[r2SCAN+rVV10] C14H28MnN6O4S2 [P-1]: elastic stiffness constant C11 = 25.2 GPa, elastic stiffness constant C12 = 13.5 GPa, elastic stiffness constant C13 = 11.2 GPa, elastic stiffness constant C22 = 19.9 GPa, elastic stiffness constant C23 = 10.7 GPa, elastic stiffness constant C33 = 22.1 GPa
[r²SCAN] K2ZnPH [P2_1/m]: distance to the convex hull = 28 meV per atom, crystal binding energy relative to isolated atoms = 2.23 eV per atom, crystal density = 2.40 g/cm3
[r²SCAN] Y2Mo3O12 [Pba2]: elastic stiffness constant C44 = 30.1 GPa, elastic stiffness constant C55 = 29.6 GPa, elastic stiffness constant C66 = 34.6 GPa
[r2SCAN+rVV10] Sr2NiCuSb2 [P-6m2]: magnitude of the Ni quadrupole coupling constant = 4.18 MHz, highest pure quadrupole resonance frequency of nickel = 2.09 MHz, electric field gradient V_zz at Cu = 7.31 ×10²¹ V/m², copper electric field gradient (EFG) asymmetry parameter = 0.00, magnitude of the Cu quadrupole coupling constant = 38.9 MHz, highest pure quadrupole resonance frequency of copper = 19.5 MHz
[r²SCAN] CaNb3Se6 [P6_3/mcm]: Im ε_inter at ħω = 3 eV = 9.0, Im ε_inter at ħω = 5 eV = 11
[r2SCAN+rVV10] Ga3Bi2 [R-3c]: electric field gradient V_zz at Ga = 3.42 ×10²¹ V/m², gallium electric field gradient (EFG) asymmetry parameter = 0.63, magnitude of the Ga quadrupole coupling constant = 14.1 MHz, highest pure quadrupole resonance frequency of gallium = 7.52 MHz, electric field gradient V_zz at Bi = 24.8 ×10²¹ V/m², bismuth electric field gradient (EFG) asymmetry parameter = 0.00
[RPA@r2SCAN] AgSbTe2 [Cmmm] (remark: doubtful: it includes the strain energy of another functional's geometry): formation energy per atom = 0.0 eV per atom; vs expt.: AgSbTe2 (Fm-3m): formation enthalpy = -44.5 kJ/mol (298 K, EMF)
[r²SCAN] Pd2CuZn6 [P-62m]: formation energy per atom = -0.3 eV per atom
[r²SCAN] Sr2CoScAsO3 [P4/nmm]: magnetic moment at the Co site = 0.64 μB
[r²SCAN] HfZrO4 [P2_1], at 600 K: median mean free path of heat carriers = 18 nm, median heat-carrier speed = 3.2 km/s, median heat-carrier lifetime = 4.9 ps
[DD-RSH-CAM] anatase TiO2 [I4_1/amd], Cl interstitial defect (Cl_i): photoluminescence linewidth at 300 K for recombination of a valence-band hole with the defect in charge state -1 = 0.77 eV
[r2SCAN+rVV10] CsHoCoSe3 [Cmcm]: mean energy of the filled selenium 4p states measured from the valence band edge = -2.26 eV
[r2SCAN+rVV10] Pb3SI3Br [P2_1/m]: elastic stiffness constant C44 = 9.0 GPa, elastic stiffness constant C55 = 11.5 GPa, elastic stiffness constant C66 = 15.9 GPa, elastic stiffness constant C15 = 2.1 GPa, elastic stiffness constant C25 = -0.1 GPa, elastic stiffness constant C35 = -0.9 GPa
[r2SCAN+U] SrCoRuO5 [C2/c]: distance to the convex hull = 37 meV per atom, crystal density = 5.29 g/cm3
[r²SCAN] Ba2ZrTiO6 [Fm-3m]: B_0 = 172 GPa
[r2SCAN+rVV10] P-6m2 NbN(10-10) on Ia-3 Lu2O3(110) (remark: this method failed a lab check: work of separation): ideal work of separation = 1.42 J m⁻²
[PET-OMat-S (machine-learned potential)] Sc4PtIr3 [I4/mmm]: formation energy per atom = -1.1 eV per atom
[HSE06] MgVO3 [Cmcm], Mo substituting for V, 1 in 6: calculated ε(lowest unoccupied) − ε(highest occupied) = 2.169 eV, total spin moment per cell = 5 μB, largest local magnetic moment (spin contribution) = 0.801 μB
[r²SCAN] TaCo4B2 [Cmmm]: L* = 81, a* value = 2, CIELAB b* (+ yellow, − blue) = 0.00, C* value in CIELAB color space = 2
[r2SCAN + SOC] Ag2SnSeS2 [Cmc2_1] (remark: The undoped crystal's own electrons and holes change the coefficient by 10 μV/K or more up to 10¹⁹ per cm³ at 600 K and up to 10²⁰ at 900 K, and the second set's often at heavier doping and lower temperature too. Those values, of which some even have their sign reversed, hang on the gap, and on giving electrons and holes the same relaxation time. r2SCAN usually makes a gap too narrow. HSE06 gives these bands a gap of 1.04 eV): intrinsic electrical conductivity divided by the relaxation time at 300 K = 0.00038 ×10¹⁸ per Ω m s, intrinsic electrical conductivity divided by the relaxation time at 600 K = 0.085 ×10¹⁸ per Ω m s, intrinsic electrical conductivity divided by the relaxation time at 900 K = 0.58 ×10¹⁸ per Ω m s
[r²SCAN] ZrZnSb2 [Amm2] (remark: elastically unstable): elastic stiffness constant C11 = 125 GPa, elastic stiffness constant C12 = 72.3 GPa, elastic stiffness constant C13 = 55.1 GPa, elastic stiffness constant C22 = 145 GPa, elastic stiffness constant C23 = 34.6 GPa, elastic stiffness constant C33 = 128 GPa
[r²SCAN] Y4Ga2S [C2/m]: elastic stiffness constant C11 = 82.5 GPa, elastic stiffness constant C12 = 53.9 GPa, elastic stiffness constant C13 = 47.5 GPa, elastic stiffness constant C22 = 115 GPa, elastic stiffness constant C23 = 46.3 GPa, elastic stiffness constant C33 = 134 GPa
[r²SCAN] KNi2Se2 [I4/mmm], at 12 GPa: electronic density of states near the Fermi level (within about 0.2 eV) = 0.896 states/eV per atom, Drude plasma energy ħω_p averaged over directions = 3.655 eV, Drude ħω_p (ab-plane component) = 3.982 eV, c-axis Drude plasma frequency = 2.892 eV, product of resistivity and electron mean free path, averaged over directions = 12.40 10⁻¹⁶ Ω m², ab-plane ρ × λ = 9.868 10⁻¹⁶ Ω m²
[r2SCAN+rVV10] C6H6O3 [P-1]: hole effective mass at 20° from the normal to the ac plane = 1.2 m₀, hole effective mass at 13° from the a axis = 3.9 m₀